Computed values

Calculations on SrCa2Cu [#63] with r2SCAN meta-GGA yield a volume per atom of 35.5 A^3/atom. With HSE06 hybrid DFT, we obtain for K2PbMnBr6 [#148] a highest Mn on-site moment magnitude within atom-centered spheres of 4.55 μ_B. Calculations on YPd [#63] ([010] axis strained uniaxially by -1.2%) with DFT (PBEsol) yield a mean density of states in a window of roughly ±0.2 eV centred on E_F of 0.654 states/eV per atom, an average band velocity magnitude at E_F of 4.841 10⁵ m/s, a ΔE vs. the undeformed cell of 0.872 meV atom⁻¹ and a stress along the uniaxial loading direction (positive for tension) of -1.197 GPa. With r2SCAN meta-GGA, we obtain for SnSe [I4/m] (-1.6% biaxial strain in the (001) plane) an effective mass of electrons of 0.45 m₀. With r²SCAN+U+rVV10, we obtain for Cs2AgCuBr4Cl2 [I4/mmm] an EFG tensor eigenvalue V_zz for Cs of 0.32 ×10²¹ V/m², an asymmetry parameter of the electric field gradient at Cs of 0.00, a magnitude of e²qQ/h at the Cs site of 0.026 MHz, a highest pure quadrupole resonance frequency of cesium of 0.006 MHz, an EFG tensor eigenvalue V_zz for Ag of -7.76 ×10²¹ V/m² and an asymmetry parameter of the electric field gradient at Ag of 0.00. With r2SCAN meta-GGA, we obtain for Sr2Zn2Al [#71] a mean Bader basin volume V_Bader of Sr of 22.3 Å³, a mean Bader basin volume V_Bader of Zn of 29.6 Å³ and a mean Bader basin volume V_Bader of Al of 28.7 Å³. Calculations on Cs2NiCrSe4 [#15] with r²SCAN+rVV10 shifted to the HSE06 gap yield a computed absorption onset energy minus bandgap of 0.01 eV, an E_onset (direct absorption, α = 10/μm) of 2.09 eV and an ideal solar cell efficiency for a 0.5 μm thick absorber with direct absorption only of 31.9 %. Calculations on Zr2IrSi2 [#127] with r2SCAN meta-GGA yield a Zr 4d projected DOS at the Fermi level (states/eV per Zr atom) of 0.73, an Ir 5d projected DOS at the Fermi level (states/eV per Ir atom) of 0.42 and a Si 3p projected DOS at the Fermi level (states/eV per Si atom) of 0.086. Calculations on iron monoaluminide (FeAl) [#11] with r2SCAN meta-GGA yield a mean Bader basin volume V_Bader of Fe of 16.9 Å³ and a mean Bader basin volume V_Bader of Al of 8.5 Å³. Calculations on K2Ag2GeBr6 [C2/m] with r²SCAN+rVV10 yield a ΔE_f of -0.97 eV atom⁻¹. Calculations on Th2ZrB6C3 [#191] with r2SCAN meta-GGA yield a mean atoms-in-molecules (AIM) charge on Th of 2.11 e, a mean atoms-in-molecules (AIM) charge on Zr of 1.66 e, a mean atoms-in-molecules (AIM) charge on B of 0.23 e and a mean atoms-in-molecules (AIM) charge on C of -2.41 e. Calculations on Bi3SbGe2O10 [#1] with r2SCAN meta-GGA yield a mass per unit volume of 7.479 g/cm3, a mean nearest-neighbour (NN) spacing of 1.935 angstrom, a unit-cell parameter a of 5.364 angstrom, a b lattice parameter of 5.504 angstrom, a cell length c of 8.354 angstrom and a mean interatomic distance between bismuth and its 6 nearest neighbouring atoms of 2.387 angstrom. With r2SCAN meta-GGA, we obtain for Na3FeSn3S8 [#166] a minimum iron–sulfur bond distance d_min of 2.50 angstrom, a minimum tin–sulfur bond distance d_min of 2.60 angstrom and a minimum sodium–sulfur bond distance d_min of 2.84 angstrom. With r2SCAN meta-GGA, we obtain for Mg3Pt4Ga [I4/mmm] a bare Drude plasma energy of 6.58 eV, a minimum unscreened plasma energy over polarizations of 5.97 eV, a lowest volume plasmon energy E_p of 17.72 eV, a Q_LSP (−ε′/ε″) at 633 nm of 0.34, a solar-weighted absorptance of an optically thick sample of 35 % and a luminous transmittance of a 10 nm thick film of 29 %. With r²SCAN with HSE06 band edges, we obtain for an aluminum vacancy (V_Al) in orthorhombic perovskite scandium orthoaluminate a PL band width W(300 K) for electron capture by the -2 state of 0.68 eV. Calculations on FrUZrTe5 [#51] with r²SCAN+rVV10 yield a transport spin polarization P_t of -43 %.